First-principles data

At the r²SCAN+rVV10 with HSE06 band edges level, the SrMoO4(112)/Pt(111) interface shows an electron Schottky barrier of 2.14 eV.
At the r2SCAN level, CsTlIrF6 (P312) shows a convex hull distance ΔE_hull of 59 meV atom⁻¹, a crystal binding energy relative to isolated atoms of 3.80 eV atom⁻¹, a D_calc of 5.17 g/cm^3 and a formation energy with SOC of -2.121 eV atom⁻¹.